1. rhombohedral Rb₂LiNp₃O₁₂ (space group R3̄m, rhombohedral): DFT-r2SCAN E(VB) − E(VB−1) 0.17 eV